Simulation summary

Ca<sub>3</sub>MgIn<sub>2</sub> (Cmmm)
functional: DFT-r2SCAN
surface energy of the lowest termination of the easiest face: 0.66 J/m²
work function of the lowest termination of the easiest face: 3.13 eV